DFT results

Crystal & Space group & Method & Result \\
\hline
Br1 Ce2 Cl5 & No. 6 & r2SCAN+U & saturation magnetisation μ_0M_s 0.11 T \\
Co11Ni4 & P42/mnm & r2SCAN meta-GGA & saturation magnetisation μ_0M_s 1.65 T; DOS spin polarization at E_F -70 % \\
americium vanadium oxide Am6VO12 & No. 148 & r2SCAN meta-GGA & saturation magnetisation μ_0M_s 1.52 T; DOS spin polarization at E_F 100 % \\
C2H18CoN2O12S2 & No. 2 & r2SCAN+U+rVV10 & saturation magnetisation μ_0M_s 0.11 T \\